{"compound": "rubidium zirconium bromide Rb2ZrBr6", "space_group": "Fm-3m, #225", "method": "r2SCAN+rVV10", "volume of the conventional unit cell (Z = 4) [Å³]": 1190, "volume per atom [Å³]": 33.06}
{"compound": "barium bismuth copper sulfide BaBiCuS3", "space_group": "Cmcm, #63", "method": "r2SCAN+rVV10", "volume of the conventional unit cell (24 atoms) [Å³]": 568.1}